[r²SCAN] Cu3F5O (No. 4): DOS at EF = 0.13 per eV per atom
[r²SCAN] MnPtSn (No. 216), same cell size and shape as UPtSn: elastic-constant Debye temperature TD = 184.3 K
[r²SCAN] LaCo6As4 (P-6m2): ρλ along the worst axis = 57.1 ×10⁻¹⁶ Ω m²
[r2SCAN+rVV10] ordered Sn1.5Ge1.5Cl8 (No. 1), [100] axis strained by +4.5%, remaining dimensions unchanged: mean nearest-neighbour distance = 2.361 Å, minimum first-shell coordination distance d_min of Ge = 2.180 Å, longest center-to-vertex distance in the Ge coordination polyhedron = 2.517 Å